Computed values

In the lab, SnO2 (rutile, P42/mnm) shows a defect level below the conduction band of 0.12 eV (for Cl, donor). When the Cl_{O} defect in alpha-PbO2-type SnO₂ (#60) is calculated with HSE06 hybrid DFT, the charge-state transition level (+/0) referenced to the VBM is 3.11 eV and the charge-state transition level (+/0) under the CBM is 0.02 eV.